Calculated properties

## MgTi4O8 [P1]
r2SCAN+U and HSE06 results
electronic part of the relative permittivity (εel): 5.28
ε_ionic: 15.8
RI: 2.30
n_max − n_min: 0.242
below-bandgap Fresnel reflectance: 0.155
electronic polarizability αe: 22.0 Å³ per formula unit

## KNiPS₄ [#136]
DFT-HSE06 results
electronic part of the relative permittivity (εel): 3.76
RI: 1.94
n_max − n_min: 0.269
below-bandgap Fresnel reflectance: 0.102
electronic polarizability αe: 20.5 Å³ per formula unit